| Formula | Space group | Method | Unit-cell volume (Z = 2) [Å³] | Volume per atom [Å³] |
|---|---|---|---|---|
| NbSi | Cmmm, No. 65 | PET-OMat-S (machine-learned potential) | 64.08 | 16.02 |